According to DFT-r2SCAN, Ga3GeIr2Sc2 (No. 8) (remark: metallic, and in good metals electrons carry most of the heat) has a bulk over shear modulus of 2.74, a longitudinal sound speed of 4.62 km/s, a transverse sound speed of 2.29 km/s, a mean sound speed of 2.57 km/s, a Debye temperature of 299 K and a minimum lattice thermal conductivity of 0.78 W/(m K).
At the DFT-r2SCAN level, SiV2 (No. 62) (remark: metallic, and in good metals electrons carry most of the heat) shows a bulk over shear modulus of 1.23, a longitudinal sound speed of 7.41 km/s, a transverse sound speed of 4.63 km/s, a mean sound speed of 5.10 km/s, a Debye temperature of 641 K and a minimum lattice thermal conductivity of 1.7 W/(m K).
According to DFT-r2SCAN, P2RhTi3 (No. 115) (remark: metallic, and in good metals electrons carry most of the heat) has a bulk over shear modulus of 2.24, a longitudinal sound speed of 7.02 km/s, a transverse sound speed of 3.71 km/s, a mean sound speed of 4.15 km/s, a Debye temperature of 509 K and a minimum lattice thermal conductivity of 1.4 W/(m K).
According to DFT-r2SCAN, ordered Sr2.5Ca0.5Mg2 (No. 123) (remark: metallic, and in good metals electrons carry most of the heat) has a bulk over shear modulus of 1.58, a longitudinal sound speed of 3.79 km/s, a transverse sound speed of 2.22 km/s, a mean sound speed of 2.46 km/s, a Debye temperature of 215 K and a minimum lattice thermal conductivity of 0.39 W/(m K).
According to DFT-r2SCAN, In4Ni3 (No. 12) (remark: metallic, and in good metals electrons carry most of the heat) has a bulk over shear modulus of 2.65, a longitudinal sound speed of 3.99 km/s, a transverse sound speed of 2.00 km/s, a mean sound speed of 2.24 km/s, a Debye temperature of 255 K and a minimum lattice thermal conductivity of 0.65 W/(m K).
According to DFT-r2SCAN, ordered Hf0.5Zr0.5Sb0.5P0.5 (No. 186) (remark: metallic, and in good metals electrons carry most of the heat) has a bulk over shear modulus of 1.68, a longitudinal sound speed of 5.16 km/s, a transverse sound speed of 2.97 km/s, a mean sound speed of 3.30 km/s, a Debye temperature of 357 K and a minimum lattice thermal conductivity of 0.81 W/(m K).
At the DFT-r2SCAN level, MgY5 (No. 8) (remark: metallic, and in good metals electrons carry most of the heat) shows a bulk over shear modulus of 2.05, a longitudinal sound speed of 4.01 km/s, a transverse sound speed of 2.18 km/s, a mean sound speed of 2.43 km/s, a Debye temperature of 229 K and a minimum lattice thermal conductivity of 0.47 W/(m K).
At the DFT-r2SCAN level, CrGaNV (No. 164) (remark: metallic, and in good metals electrons carry most of the heat) shows a bulk over shear modulus of 1.40, a longitudinal sound speed of 6.64 km/s, a transverse sound speed of 4.01 km/s, a mean sound speed of 4.44 km/s, a Debye temperature of 581 K and a minimum lattice thermal conductivity of 1.6 W/(m K).